crystal & symmetry & theory & result \\
\hline
rhombohedral ordered Sr$_{0.5}$Ca$_{0.5}$Te & #166 & r²SCAN+rVV10 & rate of change of the top mode's frequency with pressure 6.0 cm-1/GPa; Grüneisen constant of the highest-frequency vibration 1.19; smallest Gruneisen parameter of phonon modes at 50 cm-1 and above 1.19; modulus of volume elasticity 39 GPa \\
rhombohedral CaMnF$_6$ & #148 & hybrid DFT (HSE06) & calculated direct gap E$_g$^dir 5.55 eV \\